Calculated properties

## tetragonal Sn3Pt12Co in P4/mmm, No. 123
r2SCAN results
log moment slope with log volume: 0.28
hydrostatic bulk modulus: 226 GPa